At the DFT-r2SCAN level, CdSiP2 in I-42d (temperature: 300, grain: 1) shows a c-axis phonon thermal conductivity κph at T = 300 K (Boltzmann transport equation, r²SCAN meta-GGA) of 12.22 W/m·K. When CdSiP2 (I-42d) is measured, the thermal conductivity is 13.6 W/(m K) (chalcopyrite, single crystal). At the DFT-r2SCAN level, Ru2CaSrO8 in P-3m1, trigonal shows an energy separation to the next valence band of the same spin of 0.00 eV. At the r2SCAN0 level, Zn2MgS3 in I-4m2, tetragonal (+0.75% shear strain between [001] and [110]) shows a computed energy gap of 4.64 eV. At the r2SCAN+rVV10 level, Pd2Cu3 in C2/m shows a volume per atom of 12.8 Å³ per atom. According to LDA+U, a (11-20)-oriented surface of NiBaF6 in R-3m, rhombohedral (11.0 Å film) (remark: doubtful: it includes the strain energy of another functional's geometry) has a γ_surf of 0.35 J m-2. According to DFT-PBEsol, Al2Ga4N4SbP in Cm, monoclinic (-1.5% biaxial strain in the (100) plane) has a lowest ω_opt(Γ) (< 0 if imaginary) of 84.87 cm⁻¹. At the DFT (LDA) level, NpH2 in Fm-3m, cubic (remark: not the ground state) shows a K0 of 89 GPa. At the DFT-r2SCAN level, ZnPd12La4 in Im-3m, cubic shows an absorption cross section per unit volume of a small sphere in water from 400 to 700 nm of 11 μm²/μm³ and an absorption cross section per unit volume of a small sphere in water from 700 to 1350 nm of 5.2 μm²/μm³. At the DFT-r2SCAN level, IrLi2K2O4 in C2/m, monoclinic shows an effective DOS Nv (T = 300 K) of 1.8e+20 cm⁻³, an energy separation to the next valence band of the same spin of 0.45 eV and an absolute VBM↑–VBM↓ separation of 0.15 eV. According to r2SCAN shifted to the HSE06 gap, BaSrCaSeO6 in F-43m has a photon energy at which the direct absorption coefficient reaches 10 μm⁻¹ of 6.00 eV, an α at 589 nm (direct transitions only) of 0.00 per μm and an ideal solar cell efficiency for a 0.5 μm thick absorber with direct absorption only of 0.0 %. According to DFT-r2SCAN, AuPt2Pd in R-3m, rhombohedral (remark: metallic, and in good metals electrons carry most of the heat) has a K/G of 4.09, a longitudinal speed of sound of 3.97 km/s, a transverse wave speed cT of 1.70 km/s, an average sound velocity of 1.93 km/s, a θD of 229 K and a glass limit of κ_lat of 0.65 W/m·K. At the r2SCAN+U level, PuK5O5 in C2/c, monoclinic shows a volume per atom of 19.8 Å³ per atom. According to DFT-r2SCAN, Ir3Co in P4/mmm, tetragonal has a μ0M of 0.44 T and a spin polarization of the density of states at the Fermi level of -26 %. At the r2SCAN+rVV10 level, Cs2S2 in Immm, orthorhombic shows a b-axis electron effective mass of 0.63 m_0, an electron m* (∥ a) of 0.71 m_0 and a me*[001] of 0.74 m_0. According to DFT-r2SCAN, MnFe7 in Pmmm has a modulus of rigidity of 64 GPa and an elastic modulus of 169 GPa. At the r2SCAN with HSE06 band edges level, antisite magnesium on the gallium sublattice (Mg_Ga) in GaMgF5 in C222_1, orthorhombic (in the growth that favours it most) (remark: further charges may be stable) shows a formation energy (charge -1, Fermi level at VBM) of 3.94 eV. According to DFT (LDA), 4H-Ag (+2% biaxial strain in the (0001) plane, other dimensions held) (remark: doubtful) has an E(ε) − E(0) of 11.31 meV/atom. At the TM level, Mn3Ge in Pm-3n, cubic shows a net magnetization of 1.00 μ_B/atom. Experiment gives Mn3Ge (D0_22, I4/mmm) a saturation moment per atom of 0.23 μB (298 K, composition Mn3.4Ge). At the r2SCAN+rVV10 level, Mo3Y2Si4 in P2_1/c, monoclinic shows a work of adhesion Wad on MgO(001) (r2SCAN+rVV10) of 1.01 J m-2. At the DFT-r2SCAN level, a (101)-oriented surface of oP10-FeB4 (B-terminated, with B and Fe beneath) shows a WF of 4.83 eV. At the DFT-r2SCAN level, Sn2Ta in Fddd, orthorhombic shows an elastic constant C44 of 34.8 GPa, an elastic constant C55 of 59.2 GPa and an elastic constant C66 of 62.8 GPa. According to r2SCAN+rVV10, Sn3O4 in P2_1/c, monoclinic has a K/G of 1.22, a longitudinal speed of sound of 3.78 km/s, a transverse wave speed cT of 2.37 km/s, an average sound velocity of 2.61 km/s, a θD of 307 K and a glass limit of κ_lat of 0.74 W/m·K. According to DFT-PBEsol, CsKCa2P2 in P4mm has a lowest ω_opt(Γ) (< 0 if imaginary) of 50.30 cm⁻¹, a mean electronic dielectric constant ε∞ of 5.838, a strong-absorption onset (α = 10 μm⁻¹) of 2.204 eV, a reflectance at 589 nm of 30.23 %, a 589 nm refractive index of 3.412 and an optical extinction coefficient at a wavelength of 589 nm of 0.309. At the DFT-r2SCAN level, Cu2Pd2Ta in C2/m, monoclinic shows a N(EF) with SOC of 0.28 per eV per atom. According to DFT-PBEsol, Rb2SeBr4 in I4/mmm, tetragonal (+2% biaxial strain in the (110) plane) has a volume per atom of 38.1 Å³ per atom. At the DFT-r2SCAN level, Al2WN4 in I-42d shows an E_f of -1.03 eV atom⁻¹. At the DFT-r2SCAN level, ZnCd3S4 in P-43m, cubic shows an E_f of -0.84 eV atom⁻¹. At the PET-OMat-S (machine-learned potential) level, Fe2LaSi in R-3m, rhombohedral (remark: without LO-TO splitting) shows a highest-frequency Γ mode without LO–TO splitting of 399 cm⁻¹. At the DFT-r2SCAN level, a statistically disordered mixed crystal of Ti0.25V0.75N in Fm-3m, cubic shows a volume per atom of 9.1 Å³ per atom. According to DFT-r2SCAN, Bi4MgO9 in P2/c has an average on-site harmonic force constant for bismuth of 318 N/m, an average on-site harmonic force constant for magnesium of 103 N/m and an average on-site harmonic force constant for oxygen of 163 N/m. At the DFT-r2SCAN level, Ir4Rh3Co2 in C2/m, monoclinic shows a dNN(Co–Rh) of 2.56 angstrom and a dNN(Rh–Ir) of 2.65 angstrom. At the DFT-r2SCAN level, Cr2C in Pnnm shows a modulus of rigidity of 107 GPa and an elastic modulus of 250 GPa.